Calculated properties

compound & space group & case & method & remark & result \\
\hline
hexagonal Na$_3$Sr$_3$GaP$_4$ & P6$_3$mc, #186 & calculated at 600 K & r²SCAN+rVV10 & - & third-order force as a percentage of the second-order force for classical thermal displacements 29; percentage contribution of four-phonon processes to the scattering of heat-carrying phonons 11; percentage contribution of tunneling to thermal conductivity 32 \\
monoclinic SrCuIn & C2/m, #12 & - & DFT (r2SCAN) & - & real part of the dielectric function at 633 nm -8.8; imaginary permittivity ε″ at 633 nm 11 \\
WPt3 & Pm-3m & - & DFT (r2SCAN) & - & largest local moment 1.24 μ_B; J$_s$ 0.36 T; spin polarization ratio at the Fermi energy (absolute value) 65 %; energy advantage of parallel spin alignment over the best alternative arrangement 71 meV per magnetic atom \\
monoclinic MgSn$_2$Sb$_2$ & C2, #5 & - & r²SCAN+rVV10 & - & total magnetic moment per atom 0.0 μ_B/atom \\
tetragonal Ba$_3$VO$_5$ & I4/mcm, #140 & - & r²SCAN+U & - & formation energy -2.9 eV atom⁻¹ \\
Al5Sb3Te3 & Pmm2 & temperature: 300 & Boltzmann equation in the hybrid HSE06 & - & average κ$_L$ at room temperature (HSE06, BTE) 8.22 W m-1 K-1; lowest principal lattice thermal conductivity (LTC) at room temperature from an HSE06 phonon BTE calculation 4.84 W m-1 K-1; ratio of κ$_L$ along the most conductive direction to that along the least conductive at room temperature (Boltzmann transport, HSE06) 2.66; mode-averaged relative phonon linewidth ⟨Γ/ω⟩ (HSE06 + BTE, 300 K) 0.47 %; wave-like tunneling fraction of κ$_L$ at room temperature from the Boltzmann transport equation with HSE06 0.65 % \\
a-As$_{47}$Te$_{53}$ & - & - & r²SCAN+rVV10 & a learned potential made the glass & mass per unit volume 5.35 g/cc \\
monoclinic KCaPSe$_4$ & P2$_1$/m, #11 & - & r²SCAN+rVV10 & - & electron band mass 0.71 m_e \\
InV$_{0.25}$P$_{0.75}$O$_4$ & Cmcm, #63 & random mixed crystal & hybrid DFT (HSE06) & - & computed energy gap including spin-orbit interaction 4.58 eV; computed minimum direct band gap 4.93 eV; computed band gap bowing parameter 0.15 eV \\
orthorhombic Fe$_5$CoGa$_2$ & Pbam, #55 & - & r²SCAN+SOC & - & μ$_{orb}$ of Co (spins ∥ a) 0.071 μ_B; orbital magnetic moment of cobalt with spins along the b axis 0.070 μ_B \\
Sr2ErReO6 & Fm-3m & - & DFT (r2SCAN) & - & average Bader volume of Sr 17.4 Å^3; average Bader volume of Er 11.7 Å^3; average Bader volume of Re 9.9 Å^3; average Bader volume of O 13.8 Å^3 \\
hexagonal ordered K$_{2.5}$Li$_{0.5}$As & P6$_3$/mmc, #194 & - & hybrid DFT (HSE06) & - & computed band gap E$_g$ 0.8 eV \\